formula & symmetry & case & theory & remark & result \\
\hline
CaRhIn₄ & Pmma, No. 51 & - & r2SCAN & - & intrinsic resistivity at 300 K 18.0 uOhm cm \\
BaGeSi₃O₉ & P6̄c2, No. 188 & - & GW (G0W0@r2SCAN) & - & calculated energy gap 7.36 eV \\
Sc₆Ge₂SbTe₃ & C2/m, No. 12 & - & r2SCAN & - & interband contribution to ε_2 at 3 eV 12; interband contribution to ε_2 at 5 eV 7.8 \\
chalcopyrite CuAlS₂ & - & ε_biax = +3% in the (110) plane & r2SCAN & - & lowest zone-centre optic mode frequency (negative when imaginary) 77.23 cm⁻¹ \\
Sc₂O₃ glass & - & Br-for-O substitution & HSE06 & this method missed its lab check; a learned potential made the glass & site-to-site standard deviation of the vertical transition level (0 → +1) relative to the valence band maximum 0.05 eV \\
CsUH₂Br₈ & P1̄, No. 2 & - & r2SCAN+rVV10 & - & E_f -1.19 eV per atom \\
NbW2Mo & F-43m & - & r2SCAN & - & niobium 4d occupation number per atom 4.2; Nb 4d-band center vs. E_F (occupied states) -2.50 eV; tungsten 5d occupation number per atom 4.9; W 5d-band center vs. E_F (occupied states) -2.59 eV; molybdenum 4d occupation number per atom 5.2; Mo 4d-band center vs. E_F (occupied states) -2.51 eV \\
IrPd₃Al₄ & P4/mmm, No. 123 & - & r2SCAN & - & spectral reflectance R(λ) at 450 nm 31 %; spectral reflectance R(λ) at 550 nm 44 %; spectral reflectance R(λ) at 633 nm 58 %; spectral reflectance R(λ) at 650 nm 61 % \\
Sn₂SSe₂Te & P3m1, No. 156 & - & LDA & - & DOS near E_F (about ±0.2 eV) 0.238 states/eV per atom \\
In2Au2Sn3 & I4/mmm & - & mBEEF & - & DOS near E_F (about ±0.2 eV) 0.391 states/eV per atom \\
Y3ONS2 & C2/m & interstitial H, in the growth that favours it most & r2SCAN with HSE06 band edges & - & formation energy at the VBM for charge state +1 -1.28 eV; formation energy at the VBM for charge state -1 3.39 eV \\
α-quartz SiO₂ & - & O-C pair (Oᵢ–C_Si) & PBE0 & the host may rearrange around C_Si–O_i(+2) & pairing energy (C_Si• + Oᵢ• ⇌ (C_Si-Oᵢ)••, positive = bound) 1.53 eV \\